Calculated properties

Crystal, Space group, Functional, Plasma energy ħω_p [eV], rms Fermi velocity ⟨v_F²⟩^(1/2) [×10⁵ m/s], ρ·λ [×10⁻¹⁶ Ω m²], Minimum unscreened plasma frequency [eV], Largest intraband plasma frequency [eV], Electrical resistivity times electron mean free path (ρ·λ) for transport along the best axis [×10⁻¹⁶ Ω m²]
orthorhombic Ta₄Mn₃Co, Pmmm, r²SCAN, 4.06, 5.58, 17.4, 3.69, 4.26, 15.7
YSc3, P-6m2, r²SCAN, 2.74, 3.25, 22.0, 2.67, 2.89, 20.1
orthorhombic Mn₅Fe₃, Cmmm, r²SCAN, 2.95, 2.82, 18.9, 2.55, 3.53, 12.5
tetragonal ordered PdIn₀.₅Ga₀.₅, P4/mmm, r²SCAN, 7.24, 9.78, 9.51, 6.70, 7.50, 8.75
orthorhombic MgMn₃Pd₄, Fmmm, r²SCAN, 2.92, 5.43, 33.9, 2.73, 3.21, 29.7
orthorhombic Y₃Zn₃Ge₂, Cmcm, r²SCAN, 2.78, 3.88, 25.7, 2.15, 3.62, 15.7
monoclinic MnSeS, C2/m, r2SCAN+rVV10, 1.01, 2.62, 130, 0.76, 1.24, 89.8
Sr3Pt2Sb4, C2/m, r2SCAN+rVV10, 2.52, 4.27, 35.5, 1.98, 3.09, 23.7
orthorhombic Au₃GaSi, Cmcm, r²SCAN, 4.08, 6.44, 21.2, 3.11, 5.31, 14.4
tetragonal Mn₂Fe₅Al, I4/mmm, r²SCAN, 2.94, 3.24, 21.3, 2.18, 3.26, 17.5
Ca3CrN3, P63/m, r²SCAN, 1.10, 1.73, 75.7, 0.82, 1.51, 37.0
monoclinic La₆Rh₃Te, P2₁/m, r²SCAN, 1.66, 2.16, 42.0, 1.23, 2.04, 29.7